r2SCAN+rVV10 gives C9H16B10O (space group P-1) an electron mass (at 9° from b) of 4.7 m_e and an electron mass (at 12° from the normal to the bc plane) of 11 m_e.
DFT-r2SCAN predicts that CaCuTiP3O12 (space group R3c) has a bulk over shear modulus of 2.19, a longitudinal sound speed of 8.14 km/s, a transverse sound speed of 4.34 km/s, a mean sound speed of 4.85 km/s, a Debye temperature of 621 K and a minimum lattice thermal conductivity of 1.7 W/(m K).
DFT-HSE06 gives Si on Hf's site in monoclinic HfO2 (space group P21/c) a net spin moment (charge +1) of 1 μB, a net spin moment (charge 0) of 0 μB and a net spin moment (charge -1) of 1 μB.
ensemble Monte Carlo (on r2SCAN's valleys corrected by HSE06) gives strontium magnesium phosphide (SrMg2P2) (space group P-3m1) an electron mobility along the field by Monte Carlo of 150 cm²/(V s), a mean energy of electrons at 100 kV/cm of 0.078 eV, a mean velocity of electrons over their first 50 nm at 100 kV/cm of 0.99 10⁷ cm/s and a drift velocity of electrons at 100 kV/cm of 1.05 10⁷ cm/s.
r2SCAN+rVV10 gives cadmium monosulfide (space group R3m) a gap slope with pressure of 36.1 meV/GPa, a theoretical gap slope with log volume of -2.28 eV, a theoretical least direct gap slope with log volume of -2.28 eV and a hydrostatic bulk modulus of 63.1 GPa. Experiment gives CdS (P63mc) a pressure slope of the gap of 45 meV/GPa. Experiment gives CdS (hexagonal, P63mc) a bulk modulus of 61.4 GPa (single crystal, 293 K, Reuss value from single-crystal elastic constants).
DFT-r2SCAN gives strontium silver arsenide (SrAgAs) (space group P2_1/m) an energy of formation of -0.87 eV per atom.
PBEsol+DMFT predicts that Nb replacing Sn in rock-salt stannous selenide (6.25% Nb doping) has a largest lasting moment of a d shell in the paramagnet of 2.769 μB and a largest instantaneous moment of a d shell of 2.980 μB.
DFT-r2SCAN gives the Mn-Ni-Al compound MnNiAl2 (space group P4/mmm) a plasma frequency of 6.11 eV, a rms Fermi velocity of 6.20 ×10⁵ m/s, a resistivity times mean free path of 8.69 ×10⁻¹⁶ Ω m², a lowest plasma frequency of 5.65 eV, a highest plasma frequency of 6.95 eV and a resistivity times mean free path along best axis of 7.01 ×10⁻¹⁶ Ω m².